DFT results

compound; symmetry; system; method; remark; result; observed
TiIrAl3; P3m1; -; PBEsol; -; lowest Γ-point phonon frequency excluding acoustic modes (imaginary reported as negative) 124.4 1/cm; -
InAs(110) on a CdSnAs2(110) substrate; -; -; r2SCAN+rVV10; -; "ideal work of separation 1.35 J m⁻²; shortest interatomic distance across the interface 2.60 Å; potential step due to the interface dipole -0.05 eV"; -
SnSb2O6; P-31m; -; LDA; doubtful: it includes the strain energy of another functional's geometry; formation energy -1.67 eV per atom; -
LiYPb2; P4/mmm; -; r2SCAN; -; "imaginary part of the interband dielectric function at 3 eV 11; imaginary part of the interband dielectric function at 5 eV 9.0"; -
SmAuSb2; P4/nmm; -; r2SCAN+rVV10; -; formation energy -0.79 eV per atom; -
ZrAg2Ga; Fm-3m; -; PBEsol+SOC; -; DOS near EF (about ±0.2 eV) 0.334 states/eV per atom; -
Sr2Pt3Al4Si; P-4m2; -; r2SCAN; -; "Sr 4d contribution to N(EF) in states per eV per Sr atom 0.50; Pt 5d contribution to N(EF) in states per eV per Pt atom 0.23; Al 3p contribution to N(EF) in states per eV per Al atom 0.47; Si 3p contribution to N(EF) in states per eV per Si atom 0.23"; -
MgGeTeO6; P-31c; antisite Te on the Ge sublattice (Te_{Ge}); HSE06; further charges may be stable; "(+2/+1) thermodynamic transition level above the valence band edge 3.13 eV; (+2/+1) thermodynamic transition level below the conduction band edge 1.60 eV; (+1/0) thermodynamic transition level above the valence band edge 3.17 eV; (+1/0) thermodynamic transition level below the conduction band edge 1.56 eV"; -
Bi3CuS5; C2/m; -; HSE06+SOC; -; "intrinsic thermopower along the most conductive direction at room temperature -246 μV K⁻¹; intrinsic thermopower along the most conductive direction at 600 K -131 μV K⁻¹; intrinsic thermopower along the most conductive direction at 900 K -104 μV K⁻¹; intrinsic Seebeck coefficient along the second most conductive axis at room temperature 156 μV K⁻¹; intrinsic Seebeck coefficient along the second most conductive axis at 600 K 107 μV K⁻¹; intrinsic Seebeck coefficient along the second most conductive axis at 900 K 96 μV K⁻¹"; -
Ta4RuCo4Ni; P4/mmm; -; PET-OMat-S (machine-learned potential); -; "C44 73.96 GPa; Poisson's ratio (Voigt–Reuss–Hill average) 0.371; longitudinal sound speed in the polycrystalline material 4.649 km s⁻¹; polycrystalline transverse sound velocity 2.106 km s⁻¹; θD from the mean sound velocity 293.2 K"; -
MgZnZrO4; Imma; at a temperature of 600 K; r2SCAN; -; "phonon frequency below which 50% of the heat is carried 68 1/cm; phonon frequency below which 90% of the heat is carried 220 1/cm"; -
Fm-3m SrO(100) on P41212 TeO2(100); -; -; r2SCAN+rVV10 with HSE06 band edges; -; "valence band offset of SrO with respect to TeO2 0.172 eV; conduction band offset of SrO with respect to TeO2 0.821 eV"; -
In4Se3 (tetraindium triselenide); Pnnm; -; HSE06+SOC; -; "300 K intrinsic carrier concentration 4.7e+13 cm^-3; 600 K intrinsic carrier concentration 3.9e+16 cm^-3; 900 K intrinsic carrier concentration 5.4e+17 cm^-3"; -
KLiS; P4/nmm; -; r2SCAN+SOC; -; Eg (r2SCAN+SOC) 3.71 eV; -
Co4Ge5; P-4c2; spin polarisation off; r2SCAN; -; formation energy -0.02 eV per atom; -
Ba6GaBiSb; P-6; -; r2SCAN+D3(BJ); -; DOS near EF (about ±0.2 eV) 1.003 states/eV per atom; -
CsEu(SeO4)2; R-3; -; r2SCAN shifted to the HSE06 gap; -; "E_onset (direct absorption, α = 1/μm) 3.40 eV; theoretical energy difference ΔE (absorption onset minus band gap) 0.04 eV; E_onset (direct absorption, α = 10/μm) 3.75 eV; linear absorption coefficient (direct transitions, 589 nm) 0.00 per μm; theoretical maximum power conversion efficiency of a 0.5 μm thick solar cell from direct absorption 1.3 %"; -
TiHgSe2; R3m; -; WC; -; "DOS near EF (about ±0.2 eV) 0.268 states/eV per atom; mean carrier speed at the Fermi energy 3.926 10⁵ m/s"; -
L12 ScGa3; Pm-3m; -; r2SCAN; -; formation energy -0.51 eV per atom; -
vendidaite (Al2(SO4)(OH)3Cl·6H2O); -; n-type carriers; HSE06+SOC; -; "Seebeck coefficient at 600 K and a carrier concentration of 1e+18 cm⁻³ -493 μV K⁻¹; Seebeck coefficient at 600 K and a carrier concentration of 1e+19 cm⁻³ -298 μV K⁻¹; Seebeck coefficient at 600 K and a carrier concentration of 1e+20 cm⁻³ -125 μV K⁻¹"; -
BaPt2Cd; R-3m; -; PBEsol; -; "DOS near EF (about ±0.2 eV) 0.450 states/eV per atom; mean carrier speed at the Fermi energy 6.591 10⁵ m/s; GH 26.98 GPa; Hill Young's modulus EH 70.60 GPa; C11 156.2 GPa; C12 65.27 GPa"; -
Ti2Se; C2/m; -; r2SCAN; -; stiffness coefficient c46 0.5 GPa; -
BeTe(100)/ZnSiAs2(100) interface, fit 4; -; -; r2SCAN+rVV10 with HSE06 band edges; not checked against measurements; "valence band offset of BeTe with respect to ZnSiAs2 0.18 eV; conduction band offset of BeTe with respect to ZnSiAs2 0.87 eV"; -
Zr5Ru6Ga; Immm; -; r2SCAN; -; formation energy -0.70 eV per atom; -
Sc4CuPd3; P4/mmm; -; LDA; doubtful: it includes the strain energy of another functional's geometry; formation energy -0.75 eV per atom; -
Sr3As14; P21/c; -; r2SCAN; -; "crystal density 4.73 g/cm^3; ΔE vs. competing phases 15 meV/atom; cohesion energy 3.18 eV per atom"; -
SrIn2Sn2; I4/mmm; -; r2SCAN; -; "principal component of the electric field gradient at the strontium site -1.50 ×10²¹ V/m²; (Vxx − Vyy)/Vzz at the Sr site 0.00; magnitude of CQ(Sr) 11.1 MHz; highest Sr NQR frequency 1.85 MHz; principal component of the electric field gradient at the indium site -7.89 ×10²¹ V/m²; (Vxx − Vyy)/Vzz at the In site 0.00"; -
AgOF; P21/c; -; r2SCAN; -; average volume per atom 13.4 A^3/atom; -
BaZrS3 (barium zirconium trisulfide); P63/mmc; -; r2SCAN+rVV10; -; "conduction-band density-of-states effective mass 0.16 m_0; conduction band effective density of states Nc at room temperature 1.7e+18 cm^-3; splitting between the lowest and second-lowest conduction bands 1.82 eV; effective hole mass 1.1 m_0; density-of-states mass md* for holes 1.5 m_0; NV (300 K) 4.6e+19 cm^-3"; -
α-vanadia; Pmmn; -; rev-vdW-DF2; -; formation energy -2.40 eV per atom; formation enthalpy = -373 kcal/mol (298 K)
La12Co6Cu; Im-3; -; r2SCAN; -; "saturation magnetic polarisation Js 0.017 T; spin polarisation at the Fermi level -3 %"; -
CsAg3F6; P1; -; r2SCAN; -; total magnetic moment per atom 0.00 μB per atom; -